First-principles data

tetragonal HfZr4Au intermetallic (space group P4/mmm)
functional: HSE06 hybrid DFT
unit cell volume (Z = 1): 132.9 Å³

cubic Ru7Al intermetallic (space group Fm-3m)
functional: N12
unit-cell volume: 432.5 Å³
number of atoms in the cell: 32

trigonal SrSnV2O8 (strontium tin vanadium oxide) (space group P-3m1)
functional: PET-OMat-S (machine-learned potential)
volume of the conventional unit cell: 193.6 Å³
number of formula units Z: 1

tetragonal Hf2Ge (hafnium germanide) (space group I4/mcm)
functional: r²SCAN+SOC
unit cell volume: 229.9 Å³
number of atoms in the cell: 12

CdZnSiGeAs4 (space group I-4)
functional: PET-OMat-S (machine-learned potential)
volume of the unit cell: 387.7 Å³
number of atoms in the cell: 16
volume per atom: 24.23 Å³

Na2AcBiSe4 (space group P2/m)
functional: SOGGA11
unit cell volume: 235.6 Å³
number of formula units Z: 1

monoclinic Ca2CuGe2 (calcium copper germanide) (space group C2/m)
functional: r2SCAN meta-GGA
cell volume V: 424.5 Å³
number of atoms in the cell: 20

orthorhombic K2MgNb2O4F6 (space group Fmm2)
functional: r²SCAN+rVV10
unit cell volume (60 atoms): 754.8 Å³

hexagonal CrMoSe2S2 (space group P-6m2)
functional: r²SCAN+rVV10
unit cell volume (6 atoms): 114.2 Å³

monoclinic LiCrO2 (lithium chromium oxide) (space group C2/m)
functional: PET-OMat-S (machine-learned potential)
remark: doubtful
volume of the conventional unit cell (8 atoms): 73.51 Å³
volume per atom: 9.188 Å³

monoclinic Mg4MnO5 (magnesium manganese oxide) (space group P2/c)
functional: r²SCAN+U
unit-cell volume: 192.6 Å³
number of formula units Z: 2

tetragonal CsRh2Sb2 (cesium rhodium antimonide) (space group I4/mmm)
functional: r²SCAN+rVV10
volume of the unit cell (10 atoms): 273.7 Å³